Calculations on Sm-type Y (space group R-3m) with r2SCAN yield a DOS(E_F) of 0.78 per eV per atom.